rVV10 gives Pb2TeCl2 (#166) a frequency of the lowest Γ-point optical mode (negative values denote imaginary frequencies) of 41.00 cm^-1.
r2SCAN+rVV10 gives IrLa4AsS2 (#10) an Im ε_inter at ħω = 0.5 eV of 26, an Im ε_inter at ħω = 0.75 eV of 10, an Im ε_inter at ħω = 1 eV of 4.7, an Im ε_inter at ħω = 1.25 eV of 3.4, an Im ε_inter at ħω = 1.5 eV of 3.9 and an Im ε_inter at ħω = 2 eV of 4.8.
r2SCAN gives Ti(CO3)2 (P21/c) a m_e*[010] of 0.87 m_0, a conduction-band effective mass 7° off the bc-plane normal of 0.87 m_0 and an effective electron mass at 7° to the c direction of 1.7 m_0.
r2SCAN with HSE06 band edges predicts that P on N's site in γ-Si3N4 (Fd-3m) (remark: further charges may be stable) has an E(0/-) - E_VBM of 4.49 eV, an E_CBM - E(0/-) of 0.26 eV and an E(-/2-) - E_VBM of 4.69 eV.